DFT results

orthorhombic MoO$_{3}$ / r2SCAN+U / bulk modulus B$_{0}$: 43 GPa
TiIrRhAl (I$\bar{4}$m2, tetragonal) / PET-OMat-S (machine-learned potential) / bulk modulus B$_{0}$: 209 GPa
AgTiO(PO$_{4}$) (C2/c, monoclinic) / DFT-r2SCAN / bulk modulus B$_{0}$: 122 GPa
Al2Ga2PAs3 (F-43m) / DFT-PBEsol / bulk modulus B$_{0}$: 74 GPa
AuSn (P2$_{1}$/m, monoclinic) / DFT-r2SCAN / bulk modulus B$_{0}$: 80 GPa
HfNbCu (P4/nmm, tetragonal) / DFT-r2SCAN / bulk modulus B$_{0}$: 145 GPa
CaPdZnGe2 (I-4m2) / DFT-r2SCAN / bulk modulus B$_{0}$: 86 GPa
In$_{2}$Ga$_{7}$ (P$\bar{3}$1m, trigonal) / DFT-r2SCAN / bulk modulus B$_{0}$: 52 GPa
Ba$_{2}$SbBr (Fd$\bar{3}$m, cubic) / r2SCAN+rVV10 / bulk modulus B$_{0}$: 24 GPa
CaZn$_{2}$ (Imma, orthorhombic) / DFT-r2SCAN / bulk modulus B$_{0}$: 50 GPa
CsCrP2S7 (C2) / DFT-r2SCAN / bulk modulus B$_{0}$: 17 GPa
CaIr$_{6}$Al$_{12}$ (R$\bar{3}$m, rhombohedral) / DFT-r2SCAN / bulk modulus B$_{0}$: 127 GPa
Fe3Al3Si2 (P-1) / DFT-r2SCAN / bulk modulus B$_{0}$: 149 GPa
SeO$_{3}$ (R$\bar{3}$c, rhombohedral) / DFT-PBEsol / bulk modulus B$_{0}$: 124 GPa
Hg$_{2}$Cd$_{2}$ZnTe$_{5}$ (I$\bar{4}$m2, tetragonal) / r2SCAN+rVV10 / bulk modulus B$_{0}$: 45 GPa
CsYbS$_{2}$ (P6$_{3}$/mmc, hexagonal) / DFT-r2SCAN / bulk modulus B$_{0}$: 48 GPa
powellite (CaMoO$_{4}$) / MS2 / bulk modulus B$_{0}$: 82 GPa; vs lab value: bulk modulus 80.5 GPa (single crystal, 298 K, Reuss value from single-crystal elastic constants)
LaY5As6 (C2/m) / DFT-PBEsol / bulk modulus B$_{0}$: 80 GPa
CuInSe$_{2}$ (P3m1, trigonal) / PET-OMat-S (machine-learned potential) / bulk modulus B$_{0}$: 50 GPa; vs lab value: CuInSe2 (I-42d): bulk modulus 75 GPa
beta-NaOH·4H$_{2}$O / r2SCAN+rVV10 / bulk modulus B$_{0}$: 17 GPa
Ca$_{2}$MgNAs (P4/mmm, tetragonal) / DFT-PBEsol / bulk modulus B$_{0}$: 73 GPa
Ga2SiS (I-42d) / DFT-PBEsol / bulk modulus B$_{0}$: 69 GPa
Ru$_{3}$RhAl$_{4}$ (I4/mmm, tetragonal) / DFT-r2SCAN / bulk modulus B$_{0}$: 220 GPa
Ti4C3 (R-3m) / DFT-r2SCAN / bulk modulus B$_{0}$: 185 GPa